Simulation summary

* trigonal MgBr₂(0001)/cubic ZnSe(111)A, lattice match 2: r2SCAN+rVV10 ideal work of separation 0.262 J/m², shortest distance across the interface 3.18 Å, interface dipole barrier -0.486 eV